First-principles data

## Ti6O(10-11) [P-31c]/zinc thiogallate (100) [I-4]
r2SCAN+rVV10 with HSE06 band edges results
remark: this method failed a lab check: a barrier's change between two metals on one substrate
electron barrier: 1.04 eV
hole barrier: 2.53 eV